At the PET-OMAD-S (machine-learned potential) level, SnCu2SeS2 (space group Cc) shows a unit cell volume of 493.2 Å³, a number of atoms in the cell of 24 and a volume per atom of 20.55 Å³.
According to PBEsol, Fe7Pt intermetallic (space group P4/mmm) has a unit cell volume (8 atoms) of 94.38 Å³.
At the revPBE level, barium titanium lead oxide (Ba2TiPbO6) (space group Fm-3m) shows a unit cell volume of 594.8 Å³, a number of atoms in the cell of 40 and a volume per atom of 14.87 Å³.
At the PBEsol level, wolframite-type WFeO4 shows a unit cell volume of 128.8 Å³, a number of formula units Z of 2 and a volume per atom of 10.73 Å³.
At the r2SCAN level, calcium nitride (Ca2N) (space group R-3m) shows a unit cell volume (hexagonal axes, 9 atoms) of 217.0 Å³ and a volume per atom of 24.11 Å³.
At the r2SCAN level, V3Fe (space group P4/mmm) shows a unit cell volume of 50.52 Å³, a number of formula units Z of 1 and a volume per atom of 12.63 Å³.
According to r²SCAN+U, Ba2CrNpO6 (space group Fm-3m) has a unit cell volume (Z = 4) of 572.8 Å³ and a volume per atom of 14.32 Å³.
According to PET-OMAD-S (machine-learned potential), Pb2Cd3STe4 (space group R3m) has a unit cell volume (hexagonal axes) of 1077 Å³ and a number of formula units Z of 3.